Simulation summary

Formula & Functional & Result \\
\hline
I-43d Sc4C3(100) on P43212 ZnP2(001) & r²SCAN+rVV10 & shortest distance across 1.75 Å \\
Pnma Ir2Si(010) on P21/c TaON(100) & r²SCAN+rVV10 & shortest distance across 1.75 Å; interface dipole 0.12 eV \\
Pm-3m BaNbO3(100) on Fm-3m Ar(100) & r²SCAN+rVV10 & shortest distance across 2.98 Å; interface dipole 0.789 eV \\
Ccce AuSn4(001) on P-6c2 BaTiSi3O9(0001) & r²SCAN+rVV10 & shortest distance across 2.02 Å; interface dipole -0.14 eV \\
P63/mmc Pm(0001) on Pn-3m SiC2N4(111) & r²SCAN+rVV10 & shortest distance across 2.29 Å \\
P6/mmm LaZn5(10-10) on P-3m1 MgBr2(0001) & r²SCAN+rVV10 & shortest distance across 3.11 Å; interface dipole 0.581 eV \\
P4/mmm MnAl(001) on Im-3m V(100) & r²SCAN+rVV10 & shortest distance across 2.28 Å \\
I4/mcm Ta5Ge3(211) on Fd-3m Si(111) & r²SCAN+rVV10 & shortest distance across 2.31 Å \\